Simulation summary

We ran DFT-r2SCAN on Mg3Al5 [P63/mmc, no. 194] and found that its real part of the relative permittivity at 633 nm is -38 and its imaginary permittivity ε″ at 633 nm is 25.
When Ag2Au8In [C2/m, no. 12] is calculated with DFT-r2SCAN, the real part of the relative permittivity at 633 nm is -16 and the imaginary permittivity ε″ at 633 nm is 6.4.
We ran DFT-r2SCAN on Ba3Pt4In2 [C2/m, no. 12] and found that its real part of the relative permittivity at 633 nm is 1.5 and its imaginary permittivity ε″ at 633 nm is 13.
When InSbTe2 [R3m, no. 160] is calculated with r2SCAN+rVV10, the real part of the relative permittivity at 633 nm is -1.9 and the imaginary permittivity ε″ at 633 nm is 47.
When Fe2P-type Mn2P [P-62m] is calculated with DFT-r2SCAN, the real part of the relative permittivity at 633 nm is 0.37 and the imaginary permittivity ε″ at 633 nm is 21.
We ran DFT-r2SCAN on ZrIr [Cmcm, no. 63] and found that its real part of the relative permittivity at 633 nm is 4.6 and its imaginary permittivity ε″ at 633 nm is 23.
We ran r2SCAN+rVV10 on La5BiSb4 [Immm] and found that its real part of the relative permittivity at 633 nm is 9.3 and its imaginary permittivity ε″ at 633 nm is 9.2.
We ran DFT-r2SCAN on AgMn4S8 [F-43m, no. 216] and found that its real part of the relative permittivity at 633 nm is 4.7 and its imaginary permittivity ε″ at 633 nm is 10.
When W2Ru5AlB2 [P4/mbm, no. 127] is calculated with DFT-r2SCAN, the real part of the relative permittivity at 633 nm is 12 and the imaginary permittivity ε″ at 633 nm is 29.
We ran DFT-r2SCAN on La5AuIn2 [Pbam, no. 55] and found that its real part of the relative permittivity at 633 nm is -6.8 and its imaginary permittivity ε″ at 633 nm is 19.
When Sc10Si3Sb3 [P-62m, no. 189] is calculated with DFT-r2SCAN, the real part of the relative permittivity at 633 nm is 4.8 and the imaginary permittivity ε″ at 633 nm is 17.
When CuInTiS3 [Cmcm, no. 63] is calculated with DFT-r2SCAN, the real part of the relative permittivity at 633 nm is 4.9 and the imaginary permittivity ε″ at 633 nm is 17.
When La2AgZn3Al4 [P-4m2, no. 115] is calculated with DFT-r2SCAN, the real part of the relative permittivity at 633 nm is -2.0 and the imaginary permittivity ε″ at 633 nm is 25.
We ran r2SCAN+rVV10 on BiHfSe [C2/m, no. 12] and found that its real part of the relative permittivity at 633 nm is -0.99 and its imaginary permittivity ε″ at 633 nm is 14.
When Ti3GeCN [P-3m1] is calculated with DFT-r2SCAN, the real part of the relative permittivity at 633 nm is -3.8 and the imaginary permittivity ε″ at 633 nm is 19.
We ran DFT-r2SCAN on AuIn5 [C2/m, no. 12] and found that its real part of the relative permittivity at 633 nm is -35 and its imaginary permittivity ε″ at 633 nm is 22.
When Ca3Mg2Pt3 [P63/mcm, no. 193] is calculated with DFT-r2SCAN, the real part of the relative permittivity at 633 nm is -8.1 and the imaginary permittivity ε″ at 633 nm is 13.
When SrMg4Ni [Pmma] is calculated with DFT-r2SCAN, the real part of the relative permittivity at 633 nm is -10 and the imaginary permittivity ε″ at 633 nm is 19.
When LaNbGe [P4/nmm, no. 129] is calculated with DFT-r2SCAN, the real part of the relative permittivity at 633 nm is 8.3 and the imaginary permittivity ε″ at 633 nm is 21.
When Sc2NiGa [Fm-3m, no. 225] is calculated with DFT-r2SCAN, the real part of the relative permittivity at 633 nm is 6.7 and the imaginary permittivity ε″ at 633 nm is 11.
When SrMgIr [Pnma, no. 62] is calculated with DFT-r2SCAN, the real part of the relative permittivity at 633 nm is 0.34 and the imaginary permittivity ε″ at 633 nm is 17.
We ran DFT-r2SCAN on LaRhAs2 [Cmcm] and found that its real part of the relative permittivity at 633 nm is 3.5 and its imaginary permittivity ε″ at 633 nm is 16.
When BaMg4AgZn2 [R-3m, no. 166] is calculated with DFT-r2SCAN, the real part of the relative permittivity at 633 nm is -12 and the imaginary permittivity ε″ at 633 nm is 25.
We ran DFT-r2SCAN on Sc4AuAl12 [Im-3m, no. 229] and found that its real part of the relative permittivity at 633 nm is -5.4 and its imaginary permittivity ε″ at 633 nm is 34.